{"compound": "Rb2AcNpTe4", "space_group": "P2/m, monoclinic", "method": "r2SCAN+rVV10", "effective mass of electrons along the crystallographic b axis [m₀]": 0.60, "m_e* (5° from [101]) [m₀]": 0.63, "effective electron mass m*_e (∥ [10−1]) [m₀]": 1.9}